DFT results

* Sc$_{6}$In$_{2}$N (Fm$\bar{3}$m): r2SCAN zz component of the Sc electric-field-gradient tensor in its principal axis system -4.51 ×10²¹ V/m², electric field gradient asymmetry η at the scandium nucleus 0.00, absolute value of the nuclear quadrupole coupling constant of scandium 24.0 MHz, highest-frequency Sc NQR line 5.14 MHz, zz component of the In electric-field-gradient tensor in its principal axis system 0.00 ×10²¹ V/m², zz component of the N electric-field-gradient tensor in its principal axis system 0.00 ×10²¹ V/m²
* tilasite (CaMg(AsO$_{4}$)F): r2SCAN zz component of the Ca electric-field-gradient tensor in its principal axis system 4.82 ×10²¹ V/m², electric field gradient asymmetry η at the calcium nucleus 0.27, absolute value of the nuclear quadrupole coupling constant of calcium 4.75 MHz, highest-frequency Ca NQR line 1.01 MHz, zz component of the Mg electric-field-gradient tensor in its principal axis system -1.30 ×10²¹ V/m², electric field gradient asymmetry η at the magnesium nucleus 0.62
* YPdSb (P6$_{3}$mc): r2SCAN zz component of the Sb electric-field-gradient tensor in its principal axis system 6.64 ×10²¹ V/m², electric field gradient asymmetry η at the antimony nucleus 0.00, absolute value of the nuclear quadrupole coupling constant of antimony 87.2 MHz, highest-frequency Sb NQR line 26.1 MHz
* CaAsP (C2): r2SCAN zz component of the As electric-field-gradient tensor in its principal axis system -28.8 ×10²¹ V/m², electric field gradient asymmetry η at the arsenic nucleus 0.42, absolute value of the nuclear quadrupole coupling constant of arsenic 216 MHz, highest-frequency As NQR line 111 MHz, zz component of the P electric-field-gradient tensor in its principal axis system -10.8 ×10²¹ V/m², electric field gradient asymmetry η at the phosphorus nucleus 0.57
* Bi$_{2}$ZnSnO$_{6}$ (P2$_{1}$/c): r2SCAN zz component of the Bi electric-field-gradient tensor in its principal axis system -12.0 ×10²¹ V/m², electric field gradient asymmetry η at the bismuth nucleus 0.77, absolute value of the nuclear quadrupole coupling constant of bismuth 122 MHz, highest-frequency Bi NQR line 19.3 MHz, zz component of the Zn electric-field-gradient tensor in its principal axis system -2.28 ×10²¹ V/m², electric field gradient asymmetry η at the zinc nucleus 0.73
* TlCuSnTe3 (P21/m): r²SCAN+rVV10 zz component of the Sn electric-field-gradient tensor in its principal axis system -2.69 ×10²¹ V/m², electric field gradient asymmetry η at the tin nucleus 0.30
* Sc4Ni2Sn5 (P2/m): r2SCAN zz component of the Ni electric-field-gradient tensor in its principal axis system -3.94 ×10²¹ V/m², electric field gradient asymmetry η at the nickel nucleus 0.81, absolute value of the nuclear quadrupole coupling constant of nickel 15.4 MHz, highest-frequency Ni NQR line 8.52 MHz
* Sr2Pd3Ga9 (C2/c): r2SCAN zz component of the Sr electric-field-gradient tensor in its principal axis system 0.86 ×10²¹ V/m², electric field gradient asymmetry η at the strontium nucleus 0.16, absolute value of the nuclear quadrupole coupling constant of strontium 6.37 MHz, highest-frequency Sr NQR line 1.06 MHz